According to r2SCAN meta-GGA, C15 MgZn2 [Fd-3m] has a real part of the relative permittivity at 633 nm of -27 and a dielectric loss factor ε″ at 633 nm wavelength of 43.
According to r²SCAN+rVV10, Pm-3m HfIr3(100) on Fm-3m Cu(100), fit 2 has a work of separation W_sep of 3.92 J/m2, a shortest nearest-neighbor distance across the interface of 2.41 Å and a contact potential difference V_CPD of 0.645 eV.
At the r2SCAN meta-GGA level, Y₆Mg₅Ge [No. 65] shows an intraband plasma frequency of 2.41 eV, a root-mean-square Fermi velocity of 2.61 ×10⁵ m/s, a resistivity–mean free path product (ρλ) of 23.8 ×10⁻¹⁶ Ω m², a minimum unscreened plasma frequency of 2.13 eV, a maximum Drude plasma frequency of 2.78 eV and a ρ × λ (best axis) of 18.2 ×10⁻¹⁶ Ω m².
At the r2SCAN meta-GGA level, Ca₂Rh₆B [No. 225] shows a DOS at E_F of 0.64 per eV per atom.
At the r²SCAN+rVV10 level, Rb2Ba3US6 [C2/m] shows a ΔE_hull of 53 meV/atom, an E_coh of 4.76 eV atom⁻¹, a ρ of 4.52 g/cm3 and a DFT+SOC formation energy of -2.024 eV atom⁻¹.
According to r2SCAN meta-GGA, 2H-CuInO₂ has an electron Fröhlich parameter α_e of 0.852, an e⁻ polaron binding energy of 52 meV, a polaron-renormalized electron effective mass of 0.59 m0, a hole Fröhlich coupling constant of 2.28 and a stabilisation energy of the hole polaron of 144 meV.
According to r²SCAN+SOC, holes in orthorhombic TiNiSi [Pnma] (remark: The undoped crystal's own electrons and holes change the coefficient by 10 μV/K or more up to 10²¹ per cm³ at 300 K, up to 10²¹ at 600 K and up to 10²¹ at 900 K, and the second set's often at heavier doping and lower temperature too. Those values, of which some even have their sign reversed, hang on the overlap, and on giving electrons and holes the same relaxation time. HSE06 gives these bands no gap) has a Seebeck coefficient at 300 K and a carrier concentration of 1e+18 cm⁻³ of -26 μV/K, a Seebeck coefficient at 300 K and a carrier concentration of 1e+19 cm⁻³ of -25 μV/K, a Seebeck coefficient at 300 K and a carrier concentration of 1e+20 cm⁻³ of -20 μV/K and a Seebeck coefficient at 300 K and a carrier concentration of 1e+21 cm⁻³ of 54 μV/K.
At the r2SCAN meta-GGA level, the 151Eu Mössbauer spectrum of Sr2Pb2EuCu3O8 [P4/mmm] shows a chemical isomer shift of europium with respect to EuF₃ of 0.4 mm/s.
At the rVV10 level, a neutral fluorine-site vacancy (V_F) (site 4 of 6) in AuSb₂F₁₂ [No. 2] (periodic cell with 30 atoms) (remark: doubtful: the average over energy may be far from the value at the Fermi level itself, and can even change the other way) shows a DOS within ~0.4 eV of E_F of 0.212 states/eV per atom.
According to r²SCAN+rVV10 with HSE06 band edges, an orthorhombic PtGe₂(101) contact on trigonal CuScS₂(112̄0) (remark: this method failed a lab check: a barrier's change between two metals on one substrate) has a Schottky barrier height for electrons of 1.04 eV and a Schottky barrier height for holes of 0.80 eV.
At the HSE06 hybrid DFT level, CsRbTeSe [No. 156] shows a m_e* of 0.34 m0.
At the HSE06 hybrid DFT level, CaSnO₂ [No. 59] shows a ΔE_f of -2.05 eV atom⁻¹.
At the WC level, rock-salt VC shows a DOS within ~0.4 eV of E_F of 0.564 states/eV per atom.
According to r²SCAN+rVV10 shifted to the HSE06 gap, C7H7Cl2CuNO [P-1] has an absorption threshold for vertical transitions at α = 1 μm⁻¹ of 3.71 eV, a calculated energy difference ΔE (absorption onset minus band gap) of 0.58 eV, an absorption threshold for vertical transitions at α = 10 μm⁻¹ of 4.27 eV, an absorption coefficient at 589 nm from direct transitions of 0.00 per μm and a limiting efficiency of a 0.5-micrometre-thick solar cell based on the direct absorption spectrum of 1.1 %.
According to PET-OMat-S (machine-learned potential), ScAu4 [I4/m] (+2.4% uniaxial strain along [110]) has a strain energy per atom of 2.982 meV/atom and a uniaxial stress (+ tensile, − compressive) of 2.176 GPa.
According to r2SCAN meta-GGA, SrCa₅S₆ [No. 12] has a lowest optical phonon frequency at Γ (imaginary shown as negative) of 125.5 1/cm, a Tr(κ_L)/3 at 300 K of 9.588 W/m-K and an orientation-averaged phonon thermal conductivity at 300 K for isotopically pure material of 9.859 W/m-K.